First-principles data

DFT-LDA run on ZnSiN2 (P-6m2) finished: unit cell volume = 44.36 Å³, number of formula units Z = 1
MS2 run on Laves phase CsBi2 (Fd-3m) finished: conventional cell volume (Z = 8) = 895.0 Å³
PET-OMAD-S (machine-learned potential) run on rhombohedral Pb8S6SeTe (No. 166) finished: conventional cell volume (hexagonal axes) = 1294 Å³, number of formula units Z = 3, volume per atom = 26.95 Å³
DFT (PBEsol) run on orthorhombic SnSSe (No. 74) finished: unit cell volume = 592.2 Å³, number of formula units Z = 8
DFT (PBE) run on tetragonal SnPbLa2O6 (No. 87) finished: unit cell volume (20 atoms) = 318.8 Å³
r2SCAN+D3(BJ) run on tetragonal BiIn2LiS2 (No. 119) finished: conventional cell volume (Z = 2) = 319.8 Å³
r2SCAN meta-GGA run on tetragonal Mg30CuSrO32 (No. 123) finished: conventional cell volume (64 atoms) = 613.1 Å³
SevenNet-0 (machine-learned potential) run on B4 MgSe finished: volume of the conventional unit cell = 108.1 Å³, number of formula units Z = 2, volume per atom = 27.02 Å³
MS1 run on tetragonal Hg4BeTe5 (No. 82) finished: conventional cell volume = 633.3 Å³, number of formula units Z = 2
rev-vdW-DF2 run on litharge (PbO) finished: unit cell volume = 81.95 Å³, number of atoms in the cell = 4
r2SCAN meta-GGA run on YAuRu2O6 (Cm) finished: conventional cell volume = 766.8 Å³, number of atoms in the cell = 60
EAM (force field) run on monoclinic Ag3Mo5 (No. 12) finished: volume of the unit cell (16 atoms) = 267.7 Å³
vdW-DF2 run on O1-NiO2 (remark: doubtful: it relaxed to a cell whose proportions differ from the given one's by over 8%) finished: unit cell volume = 31.93 Å³, number of formula units Z = 1
r2SCAN meta-GGA run on rhombohedral NpTh3N6 (No. 148) finished: cell volume V (hexagonal axes) = 1024 Å³, number of atoms in the cell = 60, volume per atom = 17.06 Å³
PET-OMat-S (machine-learned potential) run on orthorhombic Nb2Hf2C3N (No. 47) finished: volume of the unit cell (8 atoms) = 94.88 Å³
MS2 run on cubic AgCuSrBa (No. 216) finished: conventional cell volume (Z = 4) = 477.3 Å³, volume per atom = 29.83 Å³